Calculated properties

Crystal	Space group	Case	Theory	Remark	Result
PbCu₁₂Zn₆Ge₅S₂₄	P1	-	r2SCANh	-	formation energy -0.57 eV per atom
alpha-Bi₂O₂(SeO₃)	-	neutral Se vacancy (V_Se), Se-rich	r2SCAN+rVV10	-	formation energy 4.95 eV
chalcopyrite-type zinc germanium phosphide	-	-	derived from HSE06, and from the study of doping limits (r2SCAN, against HSE06's band edges)	-	span between the two doping limits 1.85 eV
Ga₂AlVO₆	C2/c	-	r2SCAN+U	-	mean electron effective mass 30.00 electron masses
Pd5SnP	P4/mmm	(001) surface, ending in half a plane of P over 2 Pd	r²SCAN	-	outer atoms move out from slab middle (P) -0.36 Å
Sn₃Te₂Se	P-3m1	-	r2SCAN+rVV10	-	field gradient Vzz (Te) 2.93 ×10²¹ V/m²; field gradient's asymmetry (Te) 0.00; field gradient Vzz (Se) -5.23 ×10²¹ V/m²; field gradient's asymmetry (Se) 0.00
Sr3AlSbO7	I4mm	-	r²SCAN	-	mean electron effective mass 0.59 electron masses
Cs₃RbPb₄I₁₂	Pm	-	MACE-MPA-0 (machine-learned potential)	-	shear modulus (Hill average) 4.77 GPa; Young's modulus (Hill average) 12.36 GPa; highest zone-centre vibration of the computed cell 125.5 cm⁻¹; energy of mixing from CsPbI3 and RbPbI3 in the Pnma structure -0.106 meV/atom; Poisson's ratio (Hill average) 0.296; longitudinal speed of sound in a polycrystal 1.834 km/s
B1 lithium chloride	-	-	r²SCAN	-	distance to the next valence band 0.00 eV
CsF₂	I4/mmm	+5.4% shear strain between [110] and [001]	GGA-PBEsol	-	lowest optical phonon at the zone centre (negative if imaginary) 108.9 cm⁻¹
BeHgGe2As4	I-4	(100) surface	r²SCAN	may be polar	surface energy 0.86 J/m²
La₃SbN	P4/mbm	-	r2SCAN+rVV10	-	formation energy -1.27 eV per atom